DFT results

BFCl2 in #63
functional: RS-DDH
theoretical min. direct gap: 9.858 eV